First-principles data

formula  space group  theory  result
YRuPd  Imma, No. 74  PET-OMat-S (machine-learned potential)  unit-cell volume 220.8 Å³; number of formula units Z 4
BiAsO₄ (bismuth(III) arsenate)  I4₁/amd, No. 141  DFT (r2SCAN)  cell volume 341.5 Å³; number of formula units Z 4